Calculated properties

WC run on cubic LiF [Fm-3m, no. 225], 12 GPa finished: electron band mass = 0.95 mₑ
LDA run on trigonal InBPSb [P3m1, no. 156] (remark: doubtful: the gap is so narrow that the bands may be inverted) finished: electron band mass = 0.27 mₑ
PBEsol run on AgAlS2 [P3m1], +2% uniaxial strain along [1-100], other dimensions held (remark: doubtful) finished: electron band mass = 0.37 mₑ
r²SCAN run on rhombohedral TlSbS2 [R-3m, no. 166] finished: electron band mass = 0.20 mₑ
GLLB-SC run on ordered Ge0.5Sn0.5SSe, 2D form, uniaxial Δa/a_0 = +2.4%, with a the shortest lattice vector finished: electron band mass = 0.38 mₑ
PBEsol run on CaMgGe2O6 [R-3] finished: electron band mass = 0.40 mₑ
PBE run on trigonal ScAl2N3 [P3m1, no. 156], at the lattice parameters of GaAl2N3 finished: electron band mass = 0.99 mₑ
LDA (VWN) run on w-AlN, (0001)-plane biaxial strain: +1.5% finished: electron band mass = 0.30 mₑ